compound & space group & case & method & remark & result \\
\hline
ZrTi₂In₅ & I4/mmm & neutral vacancy on the titanium sublattice (V_Ti), 32-atom cell & DFT (r2SCAN) & - & mean outward shift of the defect site's first shell of neighbours -0.025 Å; largest shift of a host atom 0.106 Å \\
AgScV₂O₇ & C2 & - & DFT (r2SCAN) & - & mean electron mass 2.90 electron masses \\
Sc0.25Zr0.75Au3 & Pmmn & random alloy & DFT (r2SCAN) & - & volume 18.2 Å³ per atom \\
AlB₃P₃As & Pm & - & HLE17 & - & hole mass (harmonic mean over directions) 0.401 m_e \\
YMo₂SiC & Cmcm & - & DFT (r2SCAN) & - & permittivity at 633 nm (ε1) 0.82; permittivity at 633 nm (ε2) 21 \\
SnCd₃SSe₃ & R3m & - & rMGGAC & doubtful: the gap is so narrow that the bands may be crossed or inverted & theoretical smallest direct gap 1.420 eV \\
La₅RhIr₂ & Cmcm & - & DFT (r2SCAN) & - & plasma frequency 2.28 eV; rms Fermi velocity 3.20 ×10⁵ m/s; resistivity times mean free path 33.4 ×10⁻¹⁶ Ω m²; lowest plasma frequency 1.09 eV; highest plasma frequency 2.71 eV; resistivity times mean free path along best axis 24.3 ×10⁻¹⁶ Ω m² \\
InGa₄P₂As₃ & R3m & - & AM05 & doubtful: it includes the strain energy of another functional's geometry & energy of formation -0.31 eV per atom \\